{"compound": "amorphous germanium-silicon-selenium (26 at.% Ge, 5 at.% Si and 69 at.% Se)", "method": "r²SCAN with HSE06's shift", "remark": "a learned potential made the glass", "n at 1550 nm": 2.392}
{"compound": "amorphous germanium-tellurium-selenium (17 at.% Ge, 19 at.% Te and 64 at.% Se)", "method": "r²SCAN with HSE06's shift", "remark": "a learned potential made the glass", "n at 1550 nm": 2.895}
{"compound": "amorphous arsenic-selenium (17 at.% As and 83 at.% Se)", "method": "r²SCAN with HSE06's shift", "remark": "a learned potential made the glass", "n at 1550 nm": 2.740}